* Mg3HgZn4S8 (space group P3m1): r²SCAN volume 21.5 Å^3/atom
* SnZn3Zr2 (space group Fmmm): r²SCAN volume 18.2 Å^3/atom